Computed values

TaTi₂La₃O₁₁ [Pmc2₁] by DFT (r2SCAN) => m*h,a 1.7 m0, hole effective mass along [001] 16 m0, m*h,b 46 m0
chalcopyrite BeSiN₂ [I4̄2d] by DFT (r2SCAN) => mh* (ab plane) 1.1 m0, hole effective mass along [001] 1.1 m0
Ac₂LaCs₃S₆ [C2/m] by r²SCAN+rVV10 => m* of holes at 9° from the a-axis 1.7 m0, m*h,b 1.8 m0, hole effective mass at 9 degrees from the direction perpendicular to the ab plane 2.3 m0
Na3CrH6 [R-3] by DFT (r2SCAN) => mh* (ab plane) 32 m0, hole effective mass along [001] 45 m0
AgRhK₂H₆ [P3̄m1] by DFT (r2SCAN) => mh* (ab plane) 4.0 m0, hole effective mass along [001] 0.76 m0
V₂CuBaO₇ [Pnma] by DFT (r2SCAN) => m*h,b 13 m0, hole effective mass along [001] 36 m0
PaInCd₂O₆ [R3] by DFT (r2SCAN) => mh* (ab plane) 1.4 m0, hole effective mass along [001] 1.2 m0
Li3Mg2OsO6 [C2/m] by DFT (r2SCAN) => m* of holes at 9° from the a-axis 1.9 m0, hole effective mass at 9 degrees from the direction perpendicular to the ab plane 5.2 m0, m*h,b 6.8 m0
Hg₂Br₃F [C2/m] by r²SCAN+rVV10 => m* of holes at 12° from the a-axis 1.7 m0, m*h,b 2.5 m0, hole effective mass at 12 degrees from the direction perpendicular to the ab plane 5.9 m0
Ru₂PtBa₆O₁₂Cl₂ [P3̄m1] by DFT (r2SCAN) => mh* (ab plane) 5.6 m0
InSiS₃ [C2/m] by r²SCAN+rVV10 => m*h,b 1.3 m0, valence-band hole effective mass at an angle of 22° to c 2.4 m0, hole effective mass at 18° from [101] 4.4 m0
C₁₄H₁₆N₆NiO₄S₂ [P1̄] by r²SCAN+rVV10 => m* of holes at 4° from the a-axis 12 m0